With HSE06, we obtain for AuCa₂As in No. 225 a cell volume V (16 atoms) of 382.5 Å³.

Calculations on Ga₂PN in No. 156 with PBEsol yield a cell volume V of 62.07 Å³ and a number of formula units Z of 1.

Calculations on YAgCs₂F₆ in No. 225 with SevenNet-0 (machine-learned potential) yield a cell volume V (Z = 4) of 830.7 Å³.

Calculations on SnSi4Ge2C in Pm with HSE06 yield a cell volume V of 155.1 Å³ and a number of formula units Z of 1.

With vdW-DF-C09, we obtain for Zn2STe in R3m a cell volume V (hexagonal axes) of 580.4 Å³ and a number of atoms in the cell of 24.

With rSCAN, we obtain for beta′-RuNb a cell volume V of 31.49 Å³ and a number of formula units Z of 1.

With r2SCAN, we obtain for PtBaCs₂O₄ in No. 119 a cell volume V of 326.3 Å³ and a number of formula units Z of 2.

Calculations on CaYB2O6 in R-3 with SevenNet-0 (machine-learned potential) yield a cell volume V (hexagonal axes, 30 atoms) of 379.3 Å³.

With MACE-MPA-0 (machine-learned potential), we obtain for MoNbO₅ in No. 129 a cell volume V (Z = 2) of 211.4 Å³ and a volume per atom of 15.10 Å³.

Calculations on Ru₄LaCaSi₄ in No. 123 with r2SCAN yield a cell volume V of 173.9 Å³ and a number of atoms in the cell of 10.

With r²SCAN+SOC, we obtain for MgLaAu2Zn2 in C2/m a cell volume V (Z = 2) of 244.3 Å³.

Calculations on GeSiO₄ in No. 65 with LDA yield a cell volume V of 100.7 Å³ and a number of atoms in the cell of 12.